Simulation summary

DFT-r2SCAN run on IrNiY2 (#38) finished: average Bader volume per Y atom = 16.0 Å3, average Bader volume per Ni atom = 21.9 Å3, average Bader volume per Ir atom = 29.5 Å3
DFT-r2SCAN run on CoFeNb (#74) finished: average Bader volume per Nb atom = 14.9 Å3, average Bader volume per Fe atom = 12.4 Å3, average Bader volume per Co atom = 13.0 Å3